PET-MAD-S 1.6+D3(BJ) (machine-learned potential) run on Cd5MgS3Se3 (No. 156) finished: lowest optical phonon at the zone centre (negative if imaginary) = 23.54 cm⁻¹
PET-MAD-S 1.6 (machine-learned potential) run on AgInTe2 (No. 122) finished: lowest optical phonon at the zone centre (negative if imaginary) = 27.12 cm⁻¹
GGA-PBEsol run on antiperovskite InNSc3, -1% [111] uniaxial strain finished: lowest optical phonon at the zone centre (negative if imaginary) = 153.1 cm⁻¹
GGA-PBEsol run on alpha-IrV (No. 65), -2.4% [010] uniaxial strain finished: lowest optical phonon at the zone centre (negative if imaginary) = 122.9 cm⁻¹
HSE06+D3(BJ) run on BNbSe (No. 166) finished: lowest optical phonon at the zone centre (negative if imaginary) = 111.5 cm⁻¹
MACE-MPA-0 (machine-learned potential) run on Co3RuZr2 (No. 166) finished: lowest optical phonon at the zone centre (negative if imaginary) = 80.07 cm⁻¹
r²SCAN run on Au2Na4PSb (No. 38) finished: lowest optical phonon at the zone centre (negative if imaginary) = 43.43 cm⁻¹
GGA-PBEsol run on BeZnSeTe (R3m), +1.5% uniaxial strain along [1-100] finished: lowest optical phonon at the zone centre (negative if imaginary) = 60.30 cm⁻¹, mean electronic relative permittivity = 7.552, long-wavelength refractive index (mean over directions) = 2.748
SevenNet-l3i5 (machine-learned potential) run on AlPdSb (No. 216) finished: lowest optical phonon at the zone centre (negative if imaginary) = 145.7 cm⁻¹
CHGNet 0.3.0 (machine-learned potential) run on orthorhombic BCr, [001]–[010] shear strain: +2.25% finished: lowest optical phonon at the zone centre (negative if imaginary) = 133.6 cm⁻¹
r²SCAN run on cubic pyrochlore Ca2O7Ta2, -3% [111] uniaxial strain finished: lowest optical phonon at the zone centre (negative if imaginary) = 37.03 cm⁻¹, mean electronic relative permittivity = 4.495, long-wavelength refractive index (mean over directions) = 2.120, birefringence (extraordinary less ordinary index) = -0.019
PET-MAD-S 1.6 (machine-learned potential) run on GeO8SiSn2 (No. 12) finished: lowest optical phonon at the zone centre (negative if imaginary) = 131.9 cm⁻¹, mean lattice thermal conductivity at 300 K = 24.46 W/(m K), mean lattice thermal conductivity at 300 K with a single isotope of each element = 25.36 W/(m K)
MACE-MPA-0+D3(BJ) (machine-learned potential) run on S3Zr (No. 11) finished: lowest optical phonon at the zone centre (negative if imaginary) = 63.24 cm⁻¹
optB88-vdW run on Li3Zn (No. 139), with the lattice vectors of Pd3Zn finished: lowest optical phonon at the zone centre (negative if imaginary) = 168.4 cm⁻¹
MACE-MPA-0 (machine-learned potential) run on AlNaS2 (No. 15), with the lattice vectors of InAlS2 finished: lowest optical phonon at the zone centre (negative if imaginary) = -33.45 cm⁻¹
GGA-PBEsol run on La2PTe (R-3m) finished: lowest optical phonon at the zone centre (negative if imaginary) = 103.0 cm⁻¹, resistivity from phonons at 300 K (in the basal plane) = 22.35 μΩ cm, resistivity from phonons at 300 K (along c) = 41.86 μΩ cm, electron-phonon coupling constant λ = 0.251, electrons' mean free path at 300 K = 8.739 nm
r²SCAN run on Ag2Cu3Ta (No. 99), under 8 GPa finished: lowest optical phonon at the zone centre (negative if imaginary) = 80.96 cm⁻¹
HISS run on chalcopyrite AgInS2 (No. 122), +1% [100] uniaxial strain finished: lowest optical phonon at the zone centre (negative if imaginary) = 42.04 cm⁻¹
HSE06 run on Na2InGaH4 (Amm2), +2.4% uniaxial strain along [001], other dimensions held finished: lowest optical phonon at the zone centre (negative if imaginary) = -41.00 cm⁻¹
GGA-PBEsol run on AgIr2Cu (P4/mmm) finished: lowest optical phonon at the zone centre (negative if imaginary) = 67.61 cm⁻¹, resistivity from phonons at 300 K (in the basal plane) = 17.15 μΩ cm, resistivity from phonons at 300 K (along c) = 32.43 μΩ cm, electron-phonon coupling constant λ = 0.701, electrons' mean free path at 300 K = 3.056 nm
r²SCAN run on Eu2O2Se (No. 164), [11-20] axis strained by -3%, remaining dimensions unchanged finished: lowest optical phonon at the zone centre (negative if imaginary) = 100.3 cm⁻¹
HSE06 run on SrTiPt2In (I-4m2), on the lattice of SrTiPt2Al finished: lowest optical phonon at the zone centre (negative if imaginary) = 74.68 cm⁻¹
SevenNet-l3i5 (machine-learned potential) run on Pd7Cu (I4/mmm) finished: lowest optical phonon at the zone centre (negative if imaginary) = 96.20 cm⁻¹
GGA-PBEsol run on Gd2GeNi2Si (No. 187) finished: lowest optical phonon at the zone centre (negative if imaginary) = 76.68 cm⁻¹
optB88-vdW run on wurtzite CdTe (P63mc), +0.5% uniaxial strain along [0001] finished: lowest optical phonon at the zone centre (negative if imaginary) = 27.67 cm⁻¹
HSE06 run on Ti2Rh (I4/mmm), -0.5% biaxial strain in the (100) plane finished: lowest optical phonon at the zone centre (negative if imaginary) = 179.9 cm⁻¹
GGA-PBEsol run on Al3B2As5 (Imm2), on the lattice of Ga3B2As5 finished: lowest optical phonon at the zone centre (negative if imaginary) = 70.98 cm⁻¹
r²SCAN run on CdPbF6 (R-3), on the lattice of ZnPbF6 finished: lowest optical phonon at the zone centre (negative if imaginary) = 81.03 cm⁻¹, mean electronic relative permittivity = 2.656, long-wavelength refractive index (mean over directions) = 1.630, birefringence (extraordinary less ordinary index) = 0.005
r²SCAN run on NaCuC2 (P4/mmm), -1% biaxial strain in the (110) plane finished: lowest optical phonon at the zone centre (negative if imaginary) = 99.14 cm⁻¹
LDA run on S2TeZn3 (No. 44) finished: lowest optical phonon at the zone centre (negative if imaginary) = 64.59 cm⁻¹
r²SCAN run on Gd3OSc (No. 221), biaxial ε_∥ = +2.4%, (001) plane (remark: not the ground state) finished: lowest optical phonon at the zone centre (negative if imaginary) = 81.40 cm⁻¹
HSE06 run on ZnCdSe2 (P4/mmm) finished: lowest optical phonon at the zone centre (negative if imaginary) = -82.04 cm⁻¹